Computed values

With r2SCAN+rVV10, we obtain for amorphous Ge$_{18}$Sb$_{52}$Te$_{20}$Se$_{10}$ (at.%) (remark: a learned potential made the glass) a material density of 5.821 g/cm3, a Young's modulus E of 31.140 GPa, a CN_avg of 2.973, an average nearest-neighbor bond length of 2.768 Å and a formation energy per atom of 0.049 eV per atom.

Calculations on Sc$_{4}$Se$_{3}$S [Pm-3m] with r²SCAN yield a D$_{calc}$ of 4.72 g/cm3, a decomposition energy ΔE$_{d}$ (compound minus competing phases) of 67 meV per atom, a cohesion energy of 5.18 eV per atom and a DOS at E$_{F}$ of 0.58 per eV per atom.

With r2SCAN+rVV10, we obtain for Sn$_{3}$N$_{4}$ (tin(IV) nitride) [Cmmm] a D$_{calc}$ of 7.40 g/cm3, a cohesion energy of 3.86 eV per atom and a DOS at E$_{F}$ of 0.066 per eV per atom. Measurements on Sn3N4 (γ, spinel, Fd-3m) find a density of 7.42 g/cm³.

Calculations on amorphous Hf$_{0.76}$Al$_{0.13}$La$_{0.11}$O$_{1.06}$N$_{0.55}$ with r2SCAN+rVV10 (remark: a learned potential made the glass) yield a material density of 8.683 g/cm3, a Young's modulus E of 141.162 GPa, a mean cationic coordination number ⟨CN⟩ of 5.849, an average nearest-neighbor bond length of 2.152 Å and a formation energy per atom of -2.942 eV per atom.

With r²SCAN, we obtain for Pb$_{2}$Cd$_{2}$SnSe$_{5}$ [R-3m] (ordered, space group R-3m, 25% unlike pairs) a D$_{calc}$ of 7.266 g/cm3, an avg. NN distance r$_{NN}$ of 2.937 Å, a cell length a of 4.213 Å and a c-axis length of 102.9 Å.

With a learned potential, we obtain for amorphous Si60Sr40 oxynitride with 8% N a mass density ρ$_{m}$ of 3.337 g/cm3, an atomic density of 66.888 atoms/nm³ and a mean cationic coordination number of 5.161.

With HSE, we obtain for MgAlInSiO$_{6}$ [R3] a D$_{calc}$ of 5.031 g/cm3, an avg. NN distance r$_{NN}$ of 1.857 Å, a cell length a of 4.911 Å, a c-axis length of 13.76 Å and an avg. NN distance at the Si site (6 neighbors) of 1.804 Å.

Calculations on hexagonal mercury oxide with HSE06+D3 yield a D$_{calc}$ of 10.42 g/cm3. In the lab, it shows a density of 11.14 g/cm³ (trigonal).